Computed values

- TaMnNiPt (Pmmm): r2SCAN + spin-orbit coupling Ni orbital moment for magnetization along the b axis -0.014 Bohr magnetons
- VIr3Al2 (P4/mmm, no. 123): r2SCAN + spin-orbit coupling μ_orb of V (spins ∥ [1 −1 0]) 0.018 Bohr magnetons, μ_orb of V (spins ∥ [110]) 0.016 Bohr magnetons
- FeRhGe2 (Pmc21, no. 26): r2SCAN + spin-orbit coupling orbital contribution to the Fe magnetic moment with spins oriented along the a axis 0.061 Bohr magnetons, orbital contribution to the Rh magnetic moment with spins oriented along the a axis 0.003 Bohr magnetons, Rh orbital moment for magnetization along the b axis 0.001 Bohr magnetons
- Mn4AuS8 (F-43m): r2SCAN + spin-orbit coupling orbital contribution to the Au magnetic moment with spins oriented along the a axis 0.044 Bohr magnetons, orbital contribution to the Mn magnetic moment with spins oriented along the a axis -0.004 Bohr magnetons